Fe3Cu (Cmcm, #63) by r2SCAN+rVV10 -> V/N 11.7 Å^3/atom
FeB (Cmcm) by r²SCAN -> ħω_p 5.44 eV, root-mean-square Fermi velocity 4.46 ×10⁵ m/s, ρ0 × λ 8.07 ×10⁻¹⁶ Ω m², minimum plasma frequency 4.89 eV, largest intraband plasma frequency 6.17 eV, resistivity–mean free path product along the best axis 5.96 ×10⁻¹⁶ Ω m²